First-principles data

compound; space group; functional; result
Sn7Si4C3; R3m; PET-OMat-S (machine-learned potential); "cell volume V (hexagonal axes, 42 atoms) 935.7 Å³; volume per atom 22.28 Å³"
GaMn2O4; P4122; r²SCAN+U; "cell volume V (28 atoms) 308.3 Å³; volume per atom 11.01 Å³"
SnCoCu6S8; F-43m; r²SCAN; "cell volume V (Z = 4) 1165 Å³; volume per atom 18.20 Å³"
Cu2YAl; Fm-3m; GGA-PBEsol; cell volume V (Z = 4) 259.7 Å³